Computed values

Calculations on the S_i defect in LiTlS in P4/nmm (growth conditions giving the lowest defect formation energy) with r2SCAN+rVV10 with HSE06 band edges (remark: further charges may be stable) yield a formation energy with Fermi level in mid gap of 0.78 eV.